DFT results

[r2SCAN with HSE06 band edges] calcium monophosphide [P-62m], C atom occupying a P lattice site (C_P), site 2e at 0 0 0.3: donor level (0/+) above E_v = 0.33 eV, donor ionization energy (0/+) = 0.68 eV, acceptor ionization energy (−/0) = 0.79 eV, acceptor level (−/0) below E_c = 0.21 eV
[r²SCAN] HgBeS2 [Pmc21]: lowest ω_opt(Γ) (< 0 if imaginary) = 28.96 cm^-1, direction-averaged lattice contribution to the thermal conductivity at 300 K = 3.259 W m-1 K-1, average lattice thermal conductivity of the isotopically pure crystal at 300 K = 3.283 W m-1 K-1
[r²SCAN] Ga2MoO6 [P42/mnm]: modulus of rigidity = 104 GPa, E = 269 GPa, Poisson's ratio σ = 0.30, crystal density = 5.93 g/cm3, bulk modulus (K) = 217 GPa, universal elastic anisotropy (A_U) = 1.4
[SG4] Cu2SrSiS4 [I-42m], (100) surface plane, 12.3 Å film: surface EA = 3.18 eV
[r2SCAN+U] MgNiPt2O6 [Cmmm]: band center of the strongest IR absorption = 624 cm^-1, integrated intensity of the strongest infrared absorption band = 1216 km/mol, sum of IR intensities = 4151 km/mol, ω_LO,max = 757 cm^-1
[r²SCAN] Zr3SnC2 [P63/mmc]: B_0 = 158 GPa
[r2SCAN+rVV10] AuTaWTe5 [C2/m]: E_form = -0.13 eV/atom
[r²SCAN] CuPd2V [P4/mmm]: E_form = -0.19 eV/atom